BaAgCrSe3 (space group P21/m) by r²SCAN → spacing between the uppermost valence band and the next one of like spin 0.05 eV
CaAu$_2$O$_4$ (space group #88), hole transport by r2SCAN + SOC → largest ratio of power factor to scattering time at 300 K 9.3 ×10¹⁰ W/(m K² s), largest ratio of power factor to scattering time at 600 K 20 ×10¹⁰ W/(m K² s), largest ratio of power factor to scattering time at 900 K 25 ×10¹⁰ W/(m K² s)
La4SeS3Po2 (space group Cm) by r²SCAN → V/N 32.0 A^3/atom
K$_2$LiCoH$_6$ (space group #164) by r²SCAN → electron DOS effective mass 2.4 m_0, N$_c$ at 300 K 9.5e+19 per cm³, CB1–CB2 separation 0.46 eV, valence-band separation E$_{v1}$ − E$_{v2}$ 0.00 eV
C$_9$H$_8$O (space group #14) by r2SCAN+rVV10 → E$_{hull}$ 209 meV/atom, E$_{coh}$ 5.13 eV/atom, crystallographic density D$_x$ 1.32 g/cm^3
Sc$_4$Ni$_2$PtZn (space group #166) by r²SCAN → modulus of the Ni atomic spin moment with SO coupling 0.36 μB
NaSCN·2H$_2$O (space group #15) by r2SCAN+rVV10 → valence-band separation E$_{v1}$ − E$_{v2}$ 0.04 eV
KNaNbOF5 (space group Pna21) by r²SCAN (remark: signs depend on the cell's orientation) → e$_{15}$ component of the piezoelectric stress tensor 0.09 C m⁻², e$_{24}$ component of the piezoelectric stress tensor 0.05 C m⁻², e$_{31}$ component of the piezoelectric stress tensor 0.16 C m⁻², e$_{32}$ component of the piezoelectric stress tensor 0.03 C m⁻², e$_{33}$ component of the piezoelectric stress tensor 0.08 C m⁻²